We ran HSE06 on Na5Li3S4 (Pm) and found that its cell volume is 227.0 Å³ and its number of formula units Z is 1.
We ran r2SCAN on LiNbIrAl (P4/nmm) and found that its cell volume (Z = 2) is 121.4 Å³.
When Ti5WGa2 (I4/mmm) is calculated with rev-vdW-DF2, the cell volume (16 atoms) is 253.9 Å³.
When Hg4S3Te (Cm) is calculated with r2SCAN, the cell volume is 450.2 Å³ and the number of formula units Z is 2.
When K2WCl4I2 (I4/mmm) is calculated with LDA, the cell volume is 492.9 Å³ and the number of formula units Z is 2.
We ran r2SCAN on Na4LiF5 (Immm) and found that its cell volume is 227.0 Å³ and its number of formula units Z is 2.
When Mg3Pt (P63/mmc) is calculated with r2SCAN, the cell volume is 151.8 Å³ and the number of formula units Z is 2.
When TaInSeCl4 (C2) is calculated with r2SCAN, the cell volume (Z = 2) is 405.1 Å³.
We ran r2SCAN on CuCo(CO3)2 (P-1) and found that its cell volume (Z = 1) is 93.20 Å³.
When YCuSn (P63mc) is calculated with r2SCAN, the cell volume is 129.1 Å³, the number of atoms in the cell is 6 and the volume per atom is 21.51 Å³.
When BaRhO3 (P63/mmc) is calculated with PBEsol, the cell volume (Z = 2) is 141.2 Å³.
When RbHgF2Br (P21/m) is calculated with r2SCAN+D3(BJ)-ATM, the cell volume (Z = 2) is 248.5 Å³.
We ran SevenNet-0+D3(BJ) (machine-learned potential) on K3Cl2Br (P-3m1) and found that its cell volume is 192.5 Å³ and its number of formula units Z is 1.
We ran SevenNet-0 (machine-learned potential) on Ti5MnPt6 (Immm) and found that its cell volume (Z = 2) is 375.1 Å³ and its volume per atom is 15.63 Å³.
When SnGe2O6 (C2) is calculated with vdW-DF, the cell volume is 280.7 Å³ and the number of atoms in the cell is 18.
We ran WC on BaLaAlO4 (I4mm) and found that its cell volume (14 atoms) is 187.4 Å³.
We ran PBEsol on AgBPbO4 (I-4) and found that its cell volume (Z = 2) is 192.4 Å³ and its volume per atom is 13.74 Å³.
When BN (P-6m2) is calculated with rev-vdW-DF2, the cell volume (4 atoms) is 35.36 Å³ and the volume per atom is 8.840 Å³.
When La2Pd6Ga (R-3m) is calculated with r2SCAN, the cell volume (hexagonal axes) is 515.2 Å³ and the number of formula units Z is 3.
When CdHgZn5S7 (R3m) is calculated with HSE06, the cell volume (hexagonal axes, 42 atoms) is 903.5 Å³.
When MnAg2Au2 (C2/m) is calculated with PBE, the cell volume (Z = 2) is 172.4 Å³ and the volume per atom is 17.24 Å³.
When antiperovskite Sr3PbO (Pm-3m) is calculated with r2SCAN, the cell volume (5 atoms) is 137.9 Å³ and the volume per atom is 27.58 Å³.
We ran r2SCAN on La2AlI2 (P-3m1) and found that its cell volume is 385.7 Å³, its number of formula units Z is 2 and its volume per atom is 38.57 Å³.
We ran vdW-DF-cx on K3As (P63/mmc) and found that its cell volume (8 atoms) is 294.2 Å³ and its volume per atom is 36.77 Å³.